First-principles data

Formula	Symmetry	Functional	Computed slope of the minimum direct gap vs. ln(V/V0) [eV]	Slope of ln(magnetic moment) vs. ln(volume)	Incompressibility K [GPa]
Sr3Fe2TeO9	#164	r2SCAN+U	-4.61	0.03	151